DFT results

formula; symmetry; theory; result
KTeO3; R3, #146; r²SCAN+rVV10; "cell volume (hexagonal axes) 482.7 Å³; number of formula units Z 6"
Sn2SiGe3; Imm2, #44; PBEsol; cell volume (Z = 2) 312.6 Å³
MnAu4; I4/m, #87; r²SCAN; "cell volume (Z = 2) 170.5 Å³; volume per atom 17.05 Å³"
LaMnFeS4; Imma, #74; r²SCAN; "cell volume 630.3 Å³; number of formula units Z 4"
Rh5Pb3; Cmmm, #65; HSE06; "cell volume 270.1 Å³; number of formula units Z 2"
In2Se2S; P6_1, #169; HSE06; "cell volume 863.7 Å³; number of atoms in the cell 30"
sarcopside-type Ni3(PO4)2; P21/c; r²SCAN+U+rVV10; "cell volume 273.8 Å³; number of atoms in the cell 26"
Dy2Ru3Ga9; Cmcm; r²SCAN; cell volume (Z = 4) 923.4 Å³